When Y2Pt4P3 in I-4m2 is calculated with DFT-r2SCAN, the incompressibility is 161 GPa.